- K2Ag2CuPdS4 (Cm): MACE-MPA-0 (machine-learned potential) (remark: doubtful: the cell's symmetry or starting geometry may have kept it from a lower structure) unit-cell volume (Z = 2) 426.8 Å³, volume per atom 21.34 Å³
- α-Bi2O2(SeO3) (Aem2): BLYP unit-cell volume (Z = 8) 1158 Å³
- Ba2CuBr6 (I4/mmm): SevenNet-0 (machine-learned potential) unit-cell volume 546.2 Å³, number of atoms in the cell 18
- Li2HgGeO4 (I-42m): PBEsol unit-cell volume (16 atoms) 188.6 Å³
- RbLiMo3O10 (Pnma): r²SCAN unit-cell volume (60 atoms) 893.4 Å³
- WSeF2 (Cmcm): r²SCAN+U+rVV10 unit-cell volume 612.5 Å³, number of formula units Z 8, volume per atom 19.14 Å³
- CdSe (P63/mmc): r²SCAN unit-cell volume (4 atoms) 92.86 Å³
- Ta5Al (Cmmm): vdW-DF-cx unit-cell volume (Z = 2) 209.6 Å³, volume per atom 17.46 Å³
- CsPa2O6 (Fd-3m): r²SCAN unit-cell volume 1485 Å³, number of atoms in the cell 72
- CsRb2KF4 (Imm2): HSE06 unit-cell volume (16 atoms) 389.8 Å³
- Sn2Pb3Se6 (C2): r²SCAN+SOC unit-cell volume 668.0 Å³, number of atoms in the cell 22
- TaMn4Ru (F-43m): HSE06 unit-cell volume 289.0 Å³, number of formula units Z 4